First-principles data

Calculations on intermetallic AgLaZnIn2 in I4mm with vdW-DF3-opt1 yield a volume of the conventional unit cell of 229.4 Å³ and a number of atoms in the cell of 10.

Calculations on PbZrN2 (lead zirconium nitride) in R-3m with r²SCAN yield a volume of the conventional unit cell (hexagonal axes) of 178.1 Å³ and a number of formula units Z of 3.

Calculations on CaY3CuAu3Si4 in P63/mmc with PBEsol yield a volume of the conventional unit cell of 474.2 Å³ and a number of formula units Z of 2.

Calculations on Sc3RhIn3Si2 (scandium rhodium indium silicide) in P-62m with AM05 yield a volume of the conventional unit cell of 169.8 Å³ and a number of formula units Z of 1.

With PBEsol, we obtain for GaVC2 (gallium vanadium carbide) in P63mc a volume of the conventional unit cell (8 atoms) of 96.46 Å³ and a volume per atom of 12.06 Å³.

With SevenNet-0 (machine-learned potential), we obtain for HfRuSe4 in P4/mmm a volume of the conventional unit cell (Z = 1) of 124.7 Å³.

Calculations on Hg2SeTe in R3m with PET-MAD-S 1.6+D3(BJ) (machine-learned potential) yield a volume of the conventional unit cell (hexagonal axes) of 384.6 Å³ and a number of formula units Z of 3.

Calculations on LiPdCuAu in P4/nmm with r²SCAN yield a volume of the conventional unit cell of 111.4 Å³, a number of atoms in the cell of 8 and a volume per atom of 13.93 Å³.

With PBE, we obtain for Y2SbTe2S in P-3m1 a volume of the conventional unit cell of 166.3 Å³ and a number of atoms in the cell of 6.

Calculations on Rb2TeI6 in Fm-3m with r2SCAN50 yield a volume of the conventional unit cell (Z = 4) of 1571 Å³.

Calculations on rutile HfO2 with PBEsol yield a volume of the conventional unit cell (6 atoms) of 75.28 Å³ and a volume per atom of 12.55 Å³.

With r2SCAN+U, we obtain for Mo3(P2O7)2 in P1 a volume of the conventional unit cell (21 atoms) of 274.9 Å³.

Calculations on In2Al2PSb3 in R3m with GAM yield a volume of the conventional unit cell (hexagonal axes) of 755.9 Å³ and a number of formula units Z of 3.

Calculations on CuMnGaO4 (copper manganese gallium oxide) in C2/c with r²SCAN yield a volume of the conventional unit cell of 297.1 Å³ and a number of atoms in the cell of 28.

Calculations on zinc-blende AgI with PBE+D3(BJ) yield a volume of the conventional unit cell (8 atoms) of 274.2 Å³.

Calculations on PtTiCl6 in Fdd2 with r2SCAN+U yield a volume of the conventional unit cell of 1862 Å³, a number of formula units Z of 8 and a volume per atom of 29.09 Å³.

With LDA, we obtain for Ga4TeSe3 in P63mc a volume of the conventional unit cell of 402.5 Å³ and a number of formula units Z of 2.

With r2SCAN+U+rVV10, we obtain for MnRuBr5 (manganese ruthenium bromide) in C2/m a volume of the conventional unit cell (28 atoms) of 749.6 Å³.

Calculations on Zr4AlC3 (zirconium aluminum carbide) in P63/mmc with LDA yield a volume of the conventional unit cell of 234.2 Å³ and a number of formula units Z of 2.

With r²SCAN, we obtain for H8N2ClF in F-43m a volume of the conventional unit cell of 370.2 Å³ and a number of atoms in the cell of 48.

Calculations on PbBi6Se10 (lead bismuth selenide) in R-3m with PET-OMat-S+D3(BJ) (machine-learned potential) yield a volume of the conventional unit cell (hexagonal axes) of 1445 Å³ and a number of formula units Z of 3.

Calculations on CrSb2 (chromium antimonide) in Pnnm with revPBE+D3 (remark: D3 may have made this false) yield a volume of the conventional unit cell of 131.6 Å³ and a number of atoms in the cell of 6.

With r²SCAN, we obtain for Sc3Rh7As4 (scandium rhodium arsenide) in C2/m a volume of the conventional unit cell (28 atoms) of 441.8 Å³.

With SevenNet-l3i5 (machine-learned potential), we obtain for NiPtAg4Cu10 in Pm a volume of the conventional unit cell (Z = 1) of 219.9 Å³ and a volume per atom of 13.74 Å³.

With r²SCAN, we obtain for YNiSi2 in Immm a volume of the conventional unit cell of 518.1 Å³ and a number of formula units Z of 8.

With PBEsol, we obtain for ordered Zr0.5Ti0.5O2 in Pmc21 a volume of the conventional unit cell of 220.9 Å³ and a number of atoms in the cell of 12.

Calculations on Na2O (sodium oxide) in Pn-3m with RPBE yield a volume of the conventional unit cell of 135.0 Å³ and a number of formula units Z of 2.

Calculations on Y3Si2I in P-3m1 with PBEsol yield a volume of the conventional unit cell (Z = 1) of 157.2 Å³.

With LAK, we obtain for KRhO2 (potassium rhodium oxide) in R-3m a volume of the conventional unit cell (hexagonal axes) of 157.0 Å³ and a number of formula units Z of 3.

Calculations on FeZn2F6 (iron zinc fluoride) in P42/mnm with PBE+U yield a volume of the conventional unit cell of 223.2 Å³ and a number of formula units Z of 2.

With PBEsol, we obtain for InAuAs2 (indium gold arsenide) in C2/m a volume of the conventional unit cell (Z = 2) of 172.6 Å³.

With PBEsol, we obtain for TiHfCN in R3m a volume of the conventional unit cell (hexagonal axes) of 128.9 Å³ and a number of atoms in the cell of 12.